Calculated properties

- trigonal Cu5GaO4 (P-3m1): r2SCAN meta-GGA unit cell volume 948.8 Å³, number of atoms in the cell 80, volume per atom 11.86 Å³
- monoclinic Zn5S3Te2 (C2): MACE-MPA-0 (machine-learned potential) unit cell volume 471.6 Å³, number of atoms in the cell 20
- monoclinic Pt2NiAgCo8 (P2/m): GGA-PBEsol unit cell volume (Z = 1) 142.1 Å³
- GaBNAs (P-6m2): PBE+D3(BJ) unit cell volume (Z = 1) 63.65 Å³, volume per atom 15.91 Å³
- La2ScNb (Pmm2): MACE-MPA-0 (machine-learned potential) (remark: doubtful: it relaxed to a cell whose proportions differ from the given one's by over 8%) unit cell volume (Z = 1) 107.5 Å³
- trigonal In2GaP3 (P3m1): r2SCAN+D4 unit cell volume (Z = 1) 142.0 Å³, volume per atom 23.66 Å³
- Fe4Ti2O9 (P-3): r2SCAN meta-GGA unit cell volume (30 atoms) 305.4 Å³
- orthorhombic NaAlHfO4 (Pnma): HSE06 hybrid DFT unit cell volume 339.4 Å³, number of atoms in the cell 28